{"formula": "GaAs0.1875Sb0.8125/AlAs heterojunction, coherently strained to (110)-oriented In0.375Al0.625As", "xc": "HSE06 with spin–orbit coupling", "conduction band lineup (AlAs measured from GaAs0.1875Sb0.8125) [eV]": 0.0615, "valence band lineup (GaAs0.1875Sb0.8125 measured from AlAs) [eV]": 1.29, "theoretical energy gap of GaAs0.1875Sb0.8125 [eV]": 0.509, "theoretical energy gap of AlAs [eV]": 1.86}